[EAM (force field)] PtCo3 in P-6m2: cell volume V = 47.90 Å³, number of formula units Z = 1, volume per atom = 11.97 Å³
[MACE-MPA-0 (machine-learned potential)] GeZn3O4 in P4/mmm: cell volume (Z = 1) = 89.57 Å³
[r2SCAN+U+rVV10] ZrCu2NaCl8 in P-1: cell volume (12 atoms) = 286.0 Å³
[r2SCAN+D4] NbTe2 in P-3m1: unit cell volume = 338.3 Å³, number of atoms in the cell = 12
[HSE06] HfBi2SnO6 in R3: cell volume V (hexagonal axes, 30 atoms) = 456.9 Å³
[PBEsol] BaMnNiSbAs in C2221: unit cell volume = 436.0 Å³, number of formula units Z = 4
[r2SCAN] PbMgCa in Pnma: volume of the unit cell (Z = 4) = 333.0 Å³, volume per atom = 27.75 Å³
[r2SCAN] Zn9Cu3Zr2 in Cmcm: unit cell volume (Z = 4) = 813.1 Å³